Simulation summary

* Zr3ZnC (Cmcm): r2SCAN ρ(300 K) 61.0 μΩ-cm
* Ca6Au5Sn (Immm): r2SCAN DOS at the Fermi level (SOC included) 0.50 per eV per atom
* AgTi(SO4)2 (C2/m): r²SCAN+U shifted to the HSE06 gap n(589 nm) at 7° from the b axis 1.74, principal refractive index at 589 nm (axis inclined 38° to c) 1.75, principal refractive index at 589 nm (39° from a) 1.75
* TiPdAg (P4/nmm): r2SCAN reflectivity at 450 nm 61 %, reflectivity at 550 nm 66 %, reflectivity at 633 nm 62 %, reflectivity at 650 nm 62 %
* amorphous Se64As36: r²SCAN+rVV10 (remark: a learned potential made the glass; this method failed its lab check; its conductivities tend to be low) vibrational thermal conductivity at 600 K in the Allen–Feldman model 0.152 W/(m·K)
* Ag2CdGeS4 (Pmn21), neutral S-site vacancy, under S-rich growth conditions, 2a site at x = 0, y = 0.68, z = 0.32: r2SCAN unrelaxed formation energy E_f 2.74 eV, change in total magnetic moment 0.0 μ_B
* La3NiPt2In3 (P-62m): PBEsol + SOC total e–ph coupling constant 0.60, relative contribution of the three lowest phonon branches to λ 19 %, superconducting transition temperature 1.8 K, superconducting critical temperature Tc (anisotropic calculation) 2.0 K, McMillan superconducting critical temperature 2.0 K, critical temperature Tc estimated with the Allen–Dynes equation 2.1 K
* NaNi2RuO6 (R3): r²SCAN+U m* of holes parallel to the (001) plane 8.2 m_e, hole effective mass along the c axis 12 m_e
* Sc3AuGa2 (P4/mmm): MS2 density of states N(E) averaged over approximately EF ± 0.2 eV 0.638 states/eV per atom
* Pm3AgO6 (P-1): r2SCAN mh* along b 1.1 m_e, hole effective mass along a direction 26° from [101] 6.6 m_e, hole effective mass along a direction 9° from [10−1] 7.7 m_e
* NbSe5 (Cmcm): rev-vdW-DF2 total magnetic moment per atom 0.00 μB per atom
* Mn2Cu (I4/mmm), (103) surface: r2SCAN E_vac − EF 4.37 eV
* BaMnF5 (C2/c): r²SCAN+U average Bader charge of Ba 1.76 e, average Bader charge of Mn 2.01 e, average Bader charge of F -0.75 e
* PbSnTe2 (P4/mmm): HSE06 computed minimum direct band gap 0.28 eV, bandgap calculated with spin–orbit coupling (SOC) 0.00 eV
* YScMn2Si2C (Cm): r2SCAN dNN(Mn–C) 1.85 Å, dNN(Mn–Si) 2.36 Å, dNN(Sc–C) 2.42 Å, dNN(Y–C) 2.55 Å
* Zn4S2SeTe (Pm): WC computed energy band gap 0.82 eV
* Nb5Ge3B (P63/mcm): r2SCAN superconducting gap Δ 0.37 meV, relative variation of the superconducting energy gap Δ 29 %, λL 69 nm, SC coherence length (ξ) 140 nm, phonon-enhanced Sommerfeld coefficient 17 mJ/(K² mol of formula units), total density of states at EF (spin up + spin down) 0.51 per eV per atom
* AgZnAl2 (P2/m): r2SCAN dNN(Ag–Al) 2.72 Å, dNN(Zn–Al) 2.72 Å
* CaMn2O(PO4)2 (Pnma): r²SCAN+U shifted to the HSE06 gap computed optical absorption onset relative to Eg 0.49 eV, absorption threshold for vertical transitions at α = 10 μm⁻¹ 2.36 eV, direct contribution to the absorption coefficient at 589 nm 0.00 per μm, η_max of an ideal 0.5 μm thick solar cell (direct transitions only) 11.6 %
* Mo2CoB2(112) surface (Immm): r2SCAN (remark: on (112), nearest to B and Mo) energy of dissociatively adsorbed H2O with adjacent fragments, using the r²SCAN functional -1.62 eV
* Fe7Sn7F34 (C2/m): HSE06 (remark: not the ground state) maximum atom-resolved spin moment 4.216 μ_B
* CrZrSe3 (R-3): r²SCAN + SOC magnetization due to electron spin 0.41 T
* Ag2AuIn (P4/mmm): AM05 mean atomic volume 17.7 Å^3/atom
* LaYO3 (P63/mmc): HISS+SOC computed direct band gap 5.808 eV